r²SCAN+U run on Ba3Y2Fe3O12 in P1 finished: mass per unit volume = 5.62 g/cm^3, formation energy ΔE_cp relative to the most competing phases = 71 meV per atom
r2SCAN meta-GGA run on Sc2O2Se in P6_3/mmc, no. 194 finished: volume = 14.3 Å³/atom
HSE06 hybrid DFT run on K3BP2 in R-3m finished: calculated smallest valence-to-conduction band separation at the same k-point = 2.82 eV
r2SCAN meta-GGA run on ReNF in Pna21, no spin finished: mass per unit volume = 10.83 g/cm^3, E_coh per atom = 5.03 eV per atom, electronic DOS g(E_F) = 0.30 per eV per atom
r2SCAN meta-GGA run on ScGa2AlN4 in P-4m2, no. 115 finished: reciprocal of the direction-averaged inverse hole effective mass = 0.897 m0
GGA-PBEsol run on 2H-SiC in P63mc, +1.6% biaxial strain in the (0001) plane finished: strain energy = 9.533 meV per atom, mean biaxial stress (tension positive) = 9.013 GPa
r2SCAN meta-GGA run on Ag2CdO4 in P-1 finished: mass per unit volume = 6.27 g/cm^3, formation energy ΔE_cp relative to the most competing phases = 150 meV per atom, E_coh per atom = 2.91 eV per atom, electronic DOS g(E_F) = 0.10 per eV per atom
phonons alone in r²SCAN, at 300 K run on Hf3AlB4 in P-6m2, no. 187 finished: r2SCAN electron mean free path at 300 K = 11.0 nm
r2SCAN meta-GGA run on MgReO4 in P2/c, no. 13 finished: largest site-resolved magnetic moment = 0.43 μ_B, saturation magnetic polarisation J_s = 0.18 T, magnitude of the spin polarisation P at the Fermi energy = 100 %, magnetic energy difference ΔE = E_other − E_FM (lowest-energy other order) = 1 meV per magnetic atom
PET-OMAD-S (machine-learned potential) run on double hexagonal close-packed La (remark: doubtful: it relaxed to a cell whose proportions differ from the given one's by over 8%) finished: polycrystalline shear modulus in the Voigt-Reuss-Hill approximation = 2.71 GPa, aggregate Young's modulus Y (VRH) = 7.87 GPa, elastic constant C11 = 34.09 GPa, elastic constant C12 = 30.69 GPa, elastic constant C13 = 22.70 GPa, elastic constant C33 = 39.06 GPa [expt.: shear modulus = 15 GPa (298 K), Young's modulus = 37.9 GPa]
GGA-PBEsol run on LaSi2Ge2 in P-3m1, no. 164, in the unit cell of LaAl2Ge2 finished: average distance from each atom to its closest neighbor = 2.639 Å, average distance from the Si site to its 4 nearest neighbors = 2.512 Å
PET-OMAD-S (machine-learned potential) run on MgZnSe2 in R3m, no. 160 (remark: without LO-TO splitting) finished: highest phonon wavenumber at q = 0 (without LO–TO splitting) = 289 1/cm
GGA-PBE run on CaH2 in Cmce, no. 64 finished: magnetic moment = 0.00 μB per atom
PBE+SOC run on LaAgSb2 in P4/nmm, no. 129 (remark: doubtful) finished: density of states within about 0.2 eV of the Fermi energy = 0.261 states/eV per atom
r²SCAN+U fit to orders run on LiCr2O4 in Pmc2_1, no. 26 finished: spin-wave bandwidth (total-energy mapping method) = 330 meV, Curie-Weiss temperature from energy mapping = 683 K
rev-vdW-DF2 run on IrO2, sheet finished: density of states within about 0.2 eV of the Fermi energy = 0.874 states/eV per atom